r²SCAN run on K2SrZn2O4 [C2/m] finished: average second-order on-site IFC of K atoms = 44 N/m, average second-order on-site IFC of Sr atoms = 143 N/m, average second-order on-site IFC of Zn atoms = 176 N/m, average second-order on-site IFC of O atoms = 135 N/m
r2SCAN+rVV10 run on C7H8AuBrN2 [P-1] finished: m_h* at 6° from [01−1] = 4.2 m_e, hole mass 5° off the bc-plane normal = 7.8 m_e, m_h* at 13° from [011] = 28 m_e
r2SCAN+U run on Bi2FeGaO6 [P1] finished: E_form = -1.6 eV atom⁻¹
OFR2 run on Mn5Si3-type Y5Si3, Cd_{Si}, 1/18 substitution finished: electronic density of states near the Fermi level (within about 0.4 eV) = 0.667 states/eV per atom
r²SCAN run on MgCu2In2S5 [Cm], +4.5% isotropic strain within the (010) plane (remark: without LO-TO splitting) finished: ω_max(Γ) = 347 cm^-1
rev-vdW-DF2 run on ordered PbSnSe0.75Te1.25 [Cm], Bi_{Pb} (site 1 of 3), 1/8 substitution (remark: doubtful: it includes the strain energy of another functional's geometry) finished: substitution energy = 0.9 eV
r²SCAN run on Sn2GePb5 [R3m] finished: crystallographic density D_x = 7.405 g/cm3, mean NN distance = 2.868 Å, length of lattice vector a = 4.717 Å, lattice constant c = 47.00 Å, mean distance d_avg of the 4 nearest atoms from the Pb site = 2.942 Å
r²SCAN run on LaPt2Al [Pnma] finished: optical dielectric constant (real part, 633 nm) = 0.16, imaginary part of the relative permittivity at 633 nm = 23